Calculated properties

compound, space group, theory, result
Ba2Ag2ZnO2Te2, I4/mmm, HSE, cell volume V (18 atoms) 400.4 Å³; volume per atom 22.24 Å³
SrBa, Pm-3m, HSE, volume of the unit cell 123.9 Å³; number of formula units Z 1
In4AlPSb4, R3m, HISS, unit-cell volume (hexagonal axes) 940.0 Å³; number of atoms in the cell 30
L12 PdNi3, Pm-3m, GGA-PBE, unit cell volume 48.39 Å³; number of atoms in the cell 4
Fe3Co, P4/mmm, r²SCAN, cell volume V (4 atoms) 45.84 Å³
Hf2TaWCr8, P-4m2, HSE, volume of the unit cell (Z = 1) 164.7 Å³
Sc3Co8Sn, P3m1, r²SCAN, cell volume V (Z = 1) 165.4 Å³
Zn3NF3, Pm-3m, vdW-DF3-opt2, conventional cell volume (7 atoms) 77.66 Å³
CaVS3, P4mm, GGA-PBEsol, cell volume V 106.4 Å³; number of formula units Z 1
Ge5Si3, P-43m, r²SCAN, volume of the unit cell 173.3 Å³; number of formula units Z 1
distrontium stannate (Sr2SnO4), Pbam, r²SCAN, volume of the conventional unit cell 207.5 Å³; number of formula units Z 2
NaSbTeO6, R3, r²SCAN, "volume of the conventional unit cell (hexagonal axes, 27 atoms) 393.7 Å³"
eta-Mo3Co3N, -, r²SCAN, volume of the conventional unit cell 1336 Å³; number of atoms in the cell 112
Y4AsBiSb2, Cmmm, PET-MAD-S 1.6 (machine-learned potential), volume of the unit cell (Z = 2) 462.1 Å³; volume per atom 28.88 Å³
Zr3Ti2Pt, Cmmm, r²SCAN, unit cell volume 233.6 Å³; number of atoms in the cell 12
LiCa2Os3, P63/mmc, r²SCAN, volume of the unit cell (12 atoms) 216.0 Å³